Simulation summary

| Compound | Symmetry | Method | Result |
|---|---|---|---|
| Ge₂SiN₄ | P2₁/m | PET-MAD-S 1.6 (machine-learned potential) | volume of the conventional unit cell (Z = 2) 162.8 Å³ |
| HfCaK₂Se₄ | P2/m | HSE | conventional cell volume 223.1 Å³; number of atoms in the cell 8; volume per atom 27.88 Å³ |
| Na3As-type Li₃P | - | r²SCAN | conventional cell volume 117.0 Å³; number of formula units Z 2; volume per atom 14.63 Å³ |
| CdMnMg₂S₂Te₂ | Cm | r²SCAN | cell volume 893.7 Å³; number of atoms in the cell 32; volume per atom 27.93 Å³ |
| Al₃CuRu₂ | Cmmm | GGA-PBEsol | unit cell volume 156.7 Å³; number of atoms in the cell 12; volume per atom 13.05 Å³ |
| FeLiGeO₄ | Imma | r2SCAN+U | volume of the conventional unit cell 285.0 Å³; number of atoms in the cell 28 |
| Sr2CaBi2 | P-3m1 | r2SCAN+rVV10 | unit cell volume 190.8 Å³; number of atoms in the cell 5; volume per atom 38.15 Å³ |
| cubic perovskite SnSrO₃ | - | MACE-MPA-0 (machine-learned potential) | conventional cell volume (5 atoms) 69.38 Å³; volume per atom 13.88 Å³ |
| In₄P₂AsSb | P4̄2m | GFN1-xTB (tight binding) | unit cell volume 229.2 Å³; number of formula units Z 1 |
| AlGa₂InSb₄ | C2 | LDA | unit cell volume 465.9 Å³; number of atoms in the cell 16; volume per atom 29.12 Å³ |
| Mo₆W | Fmmm | PET-OMat-S (machine-learned potential) | cell volume V 443.7 Å³; number of atoms in the cell 28 |
| CdRh | P2₁3 | GGA-PBEsol | volume of the unit cell 131.7 Å³; number of formula units Z 4; volume per atom 16.46 Å³ |
| Mg₂Si | Fm3̄m | GGA-PBE | cell volume 257.7 Å³; number of formula units Z 4; volume per atom 21.48 Å³ |
| SrIr2In2 | I4/mmm | HSE | cell volume (Z = 2) 223.9 Å³ |
| Ru₃Nb₂Mg | P4/mmm | HSE | unit cell volume 92.96 Å³; number of formula units Z 1; volume per atom 15.49 Å³ |
| BiTc₃Zr₄Sr | P4/nmm | r²SCAN | cell volume (18 atoms) 406.3 Å³ |
| Cu₂Ni₅V | I4/mmm | r²SCAN | conventional cell volume (16 atoms) 173.9 Å³ |
| NbBaNO₂ | P4mm | HSE | unit cell volume (Z = 1) 72.86 Å³ |
| Ta2AsP | P-6m2 | GGA-PBEsol | volume of the conventional unit cell (4 atoms) 64.88 Å³ |
| Ir₄RuCr₄ | Imm2 | MACE-MPA-0 (machine-learned potential) | cell volume V (Z = 2) 241.0 Å³ |
| Hf₂Sc₂GeSe₈ | C2/m | r²SCAN | unit cell volume (26 atoms) 663.3 Å³ |
| Ta3NbCo8 | P3m1 | PET-OMat-S (machine-learned potential) | unit-cell volume 151.8 Å³; number of atoms in the cell 12 |
| Ga₁₀CoHo₂ | I4/mmm | GGA-PBE | cell volume (26 atoms) 489.6 Å³; volume per atom 18.83 Å³ |
| Rh₂YMgSi₂ | P3̄m1 | HSE | cell volume 99.91 Å³; number of formula units Z 1 |